C20H20F6O4PS12 (P-1) by r²SCAN+D3(BJ) => longest distance from P to its first shell of neighbours 1.624 Å